According to r2SCAN+U, orthorhombic ordered K0.5Na0.5W0.75Mo0.25O3 (Amm2) has a 2p orbital population per O atom (occupied states) of 4.9 and an oxygen 2p band centre (filled states only, Fermi level at zero) of -5.17 eV.